DFT results

CaI₆Mn₂ (P3̄1m) by r2SCAN+U+rVV10 -> shortest Mn–I bond length 2.94 angstrom, shortest Ca–I bond length 3.10 angstrom
B₂CuO₆Sr₂ (C2/m), at a temperature of 600 K by r2SCAN meta-GGA -> lattice heat conductivity 1.7 W/(m·K), phonon thermal conductivity of the isotopically pure crystal 1.8 W/(m·K), lattice contribution to the thermal conductivity with 100 nm grains 1.6 W/(m·K), lattice contribution to the thermal diffusivity 0.58 mm²/s, C_V 3.03 MJ/(m³ K), heat-capacity-weighted relative anharmonic linewidth (% of phonon frequency) 7.0
Co₃CuS₈Sn₂ (Imm2), Sn-119 Moessbauer spectrometry by r2SCAN meta-GGA -> isomer shift (IS) at the Sn site relative to CaSnO₃ or SnO₂ 1.40 mm/s, quadrupole splitting ΔE_Q of Sn 0.33 mm/s, electric field gradient V_zz at Sn -3.86 ×10²¹ V/m², quadrupole asymmetry parameter for tin 0.47
MgPd8As2 (Cm) by r2SCAN meta-GGA -> atomic volume 15.6 Å³ per atom